First-principles data

Q: What does GGA-PBEsol give for cubic Li8STe3 (Pm-3m)?
A: The volume of the unit cell is 244.5 Å³ and the number of atoms in the cell is 12.